Simulation summary

When Rb5ErMo4O16 [P2/c, No. 13] is calculated with DFT (r2SCAN), the unit cell volume is 944.8 Å³ and the number of formula units Z is 2. When InAl6Sb7 [R3, No. 146] is calculated with DFT-LDA, the unit cell volume (hexagonal axes, 42 atoms) is 1222 Å³. When scheelite-type YVO4 [I41/a] is calculated with DFT-LDA, the unit cell volume is 268.3 Å³ and the number of atoms in the cell is 24. We ran r2SCAN+rVV10 on BiScO2 [P-1, No. 2] and found that its unit cell volume (48 atoms) is 804.0 Å³. We ran DFT-LDA on AlGa2B2P5 [Imm2, No. 44] and found that its unit cell volume (Z = 2) is 320.5 Å³ and its volume per atom is 16.02 Å³. When ZnTe is calculated with DFT (PBE), the unit cell volume is 237.8 Å³ and the number of formula units Z is 4. When KGaTe [Imma] is calculated with hybrid DFT (HSE06), the unit cell volume (Z = 4) is 458.6 Å³. We ran SCAN+rVV10 on SrNbF6 [Fm-3m, No. 225] and found that its unit cell volume is 670.2 Å³ and its number of atoms in the cell is 32. When Y6Ge2Te3S [C2/m, No. 12] is calculated with r2SCAN+rVV10, the unit cell volume is 635.5 Å³, the number of formula units Z is 2 and the volume per atom is 26.48 Å³. When KLi2AlSi4O10F2 [C2, No. 5] is calculated with r2SCAN+rVV10, the unit cell volume is 450.0 Å³ and the number of formula units Z is 2. When Cd3Br5Cl [Cm, No. 8] is calculated with PET-MAD-S 1.6+D3(BJ) (machine-learned potential), the unit cell volume is 506.8 Å³, the number of formula units Z is 2 and the volume per atom is 28.16 Å³. When TaTi3Nb10Pd2 [Pmmm] is calculated with PET-MAD-S 1.6 (machine-learned potential), the unit cell volume (16 atoms) is 277.3 Å³. When Mg2BeS3 [Cc, No. 9] is calculated with PET-OMat-S (machine-learned potential), the unit cell volume (Z = 4) is 476.4 Å³. When InGa5BSb7 [R3m] is calculated with GAM, the unit cell volume (hexagonal axes, Z = 3) is 1282 Å³ and the volume per atom is 30.52 Å³. When Hg6PAs3 [R-3m, No. 166] is calculated with DFT (PBE), the unit cell volume (hexagonal axes) is 807.4 Å³ and the number of formula units Z is 3. We ran DFT (r2SCAN) on Li2N3Br [P4/mbm] and found that its unit cell volume (12 atoms) is 175.9 Å³. When ZrVI6 [P-31m, No. 162] is calculated with rVV10 (remark: not the ground state), the unit cell volume is 298.0 Å³ and the number of formula units Z is 1. We ran DFT-LDA on CaCeCoO4 [Aem2, No. 39] and found that its unit cell volume (28 atoms) is 316.0 Å³ and its volume per atom is 11.28 Å³. When CSi7 [R3m, No. 160] is calculated with DFT (PBEsol), the unit cell volume (hexagonal axes, 24 atoms) is 421.1 Å³. We ran MS2 on β-LiAg [Pm-3m, No. 221] and found that its unit cell volume is 30.51 Å³ and its number of atoms in the cell is 2. We ran PBEsol+D3(BJ) on BiSeBr [P21/m] and found that its unit cell volume is 177.4 Å³, its number of atoms in the cell is 6 and its volume per atom is 29.57 Å³. When Fr4ZnAs2 [R-3m] is calculated with r2SCAN+D3(BJ), the unit cell volume (hexagonal axes, Z = 3) is 985.1 Å³. When Ba3CoO5 [I4/mcm, No. 140] is calculated with DFT (r2SCAN), the unit cell volume is 617.8 Å³, the number of formula units Z is 4 and the volume per atom is 17.16 Å³. When CoNi3 [C2/m, No. 12] is calculated with DFT (r2SCAN), the unit cell volume (8 atoms) is 84.36 Å³.